DFT results

compound, symmetry, method, volume of the conventional unit cell (Z = 2) [Å³], volume per atom [Å³]
SnSi2, I4/mmm, PBEsol, 112.2, 18.70